Simulation summary

DFT (PBE) predicts that ordered Al0.5Ga1.5O3 (R3) has a unit cell volume (hexagonal axes, 30 atoms) of 292.5 Å³.